Simulation summary

Within DFT-r2SCAN, Hf4Ni3Ir [Pmm2] is found to have a mean net atomic charge of Hf from Bader analysis of 1.56 e, a mean net atomic charge of Ni from Bader analysis of -1.39 e and a mean net atomic charge of Ir from Bader analysis of -2.05 e.
Hf(SeO4)2 [P-3m1] was studied in r2SCAN+rVV10, where its mean net atomic charge of Hf from Bader analysis equals 2.86 e, its mean net atomic charge of Se from Bader analysis equals 3.12 e and its mean net atomic charge of O from Bader analysis equals -1.14 e.
Zr2PtAl3 [R-3m] was studied in DFT-r2SCAN, where its mean net atomic charge of Zr from Bader analysis equals 1.21 e, its mean net atomic charge of Pt from Bader analysis equals -3.62 e and its mean net atomic charge of Al from Bader analysis equals 0.40 e.
CdSnGeO5 [C2/c] was studied in DFT-r2SCAN, where its mean net atomic charge of Cd from Bader analysis equals 1.39 e, its mean net atomic charge of Sn from Bader analysis equals 2.63 e, its mean net atomic charge of Ge from Bader analysis equals 2.46 e and its mean net atomic charge of O from Bader analysis equals -1.30 e.
Within r2SCAN+U, Ni15O16 [R-3m] is found to have a mean net atomic charge of Ni from Bader analysis of 1.32 e and a mean net atomic charge of O from Bader analysis of -1.24 e.
YAg2F6 [C2/m] was studied in DFT-r2SCAN, where its mean net atomic charge of Ag from Bader analysis equals 1.06 e, its mean net atomic charge of Y from Bader analysis equals 2.42 e and its mean net atomic charge of F from Bader analysis equals -0.76 e.
CaY2O4 [Fd-3m] was studied in DFT-r2SCAN, where its mean net atomic charge of Ca from Bader analysis equals 1.59 e, its mean net atomic charge of Y from Bader analysis equals 2.18 e and its mean net atomic charge of O from Bader analysis equals -1.49 e.
Within r2SCAN+rVV10, Fr2KTaPo4 [I-42m] is found to have a mean net atomic charge of Fr from Bader analysis of 0.74 e, a mean net atomic charge of K from Bader analysis of 0.80 e, a mean net atomic charge of Ta from Bader analysis of 1.31 e and a mean net atomic charge of Po from Bader analysis of -0.90 e.